DFT results

[PBEsol+DMFT] BaRhPdSb2 [P4/nmm], (100) facet, d_slab = 7.0 Å: coefficient of the T-linear term in the electronic heat capacity = 11.775 mJ/(mol K²)